Pt2Cu5Ag (space group I4/mmm, No. 139) by DFT (LDA) (remark: doubtful: it includes the strain energy of another functional's geometry) => mixing energy relative to PtCu3 and PtAg3 in the Pm-3m structure 45.55 meV/atom